First-principles data

Crystal & Symmetry & Theory & Density of states at the Fermi energy [per eV per atom] \\
\hline
Sr$_{3}$Al$_{2}$Ge$_{3}$ & Cmcm, No. 63 & r²SCAN & 0.090 \\